Simulation summary

ZrTiFe2Ir2Ga2 in I-4 by PET-OMat-S (machine-learned potential) => unit cell volume (32 atoms) 458.9 Å³
monoclinic O<sub>5</sub>Ti<sub>4</sub>V in C2/m by DFT-r2SCAN => cell volume V 212.6 Å³, number of atoms in the cell 20
hexagonal BiInO<sub>2</sub> in P6<sub>3</sub>/mmc by r2SCAN+rVV10 => volume of the unit cell 132.7 Å³, number of atoms in the cell 8
RbNaPbO3 in Cmcm by r2SCAN+rVV10 => cell volume V (Z = 4) 416.9 Å³, volume per atom 17.37 Å³
Cr2AsPS8 in Cm by SCAN+rVV10 => conventional cell volume 494.6 Å³, number of formula units Z 2, volume per atom 20.61 Å³
rhombohedral HfO<sub>4</sub>Sn in R-3m by MACE-MPA-0 (machine-learned potential) => volume of the unit cell (hexagonal axes) 198.8 Å³, number of formula units Z 3
monoclinic Ba<sub>2</sub>In<sub>2</sub>O<sub>5</sub> in C2/m by DFT-r2SCAN => unit-cell volume (18 atoms) 309.1 Å³
CuPb2 in Fm-3m by PET-OMat-S (machine-learned potential) => cell volume V (Z = 4) 312.0 Å³
In2Se2S in I41md by DFT-r2SCAN => volume of the conventional unit cell (20 atoms) 681.0 Å³
orthorhombic Cl<sub>3</sub>IK<sub>4</sub>Na<sub>4</sub>O<sub>2</sub> in Amm2 by MACE-MPA-0 (machine-learned potential) => cell volume V 791.1 Å³, number of formula units Z 2
cubic BaCl<sub>6</sub>Si in Fm-3m by DFT-HSE06 => unit cell volume (32 atoms) 1160 Å³, volume per atom 36.26 Å³
BaZnInGa2 in Imm2 by r2SCAN+SOC => volume of the unit cell (10 atoms) 237.8 Å³
tetragonal CaMgSb<sub>2</sub> in I4/mmm by PET-OMAD-S (machine-learned potential) => unit-cell volume (16 atoms) 426.5 Å³, volume per atom 26.65 Å³
tetragonal GaGeMn<sub>6</sub> in P4/mmm by PET-OMat-S (machine-learned potential) => unit cell volume (Z = 1) 97.47 Å³
cubic AlCu in Pm-3m by DFT-PBEsol => unit cell volume (2 atoms) 25.81 Å³
WMoS2Se2 in P-3m1 by GFN1-xTB (tight binding) (remark: doubtful: it relaxed to a cell whose proportions differ from the given one's by over 8%) => unit cell volume (12 atoms) 219.5 Å³, volume per atom 18.30 Å³